Calculated properties

Crystal	Space group	Theory	Bulk modulus [GPa]
Ge3Ir2Te3	R-3	r2SCAN+rVV10	110
Mo₃V₂Ti₂	No. 166	r²SCAN	177
RuNiMo	No. 11	r²SCAN	279
ZrRuTe	F-43m	r2SCAN+rVV10	156
Mn7O12	Im-3	r2SCAN+U	207
PtIrSi	No. 216	r²SCAN	260
NiTe₂O₅	No. 62	r2SCAN+U	57
Zr₄ON	No. 15	r²SCAN	155
AlFe₂Sc₂	No. 71	r²SCAN	80
ZnRhSrSi₂	No. 119	r²SCAN	97
Ru₄V₃Si	No. 166	r²SCAN	266
ZnCuY	No. 12	MACE-MPA-0 (machine-learned potential)	68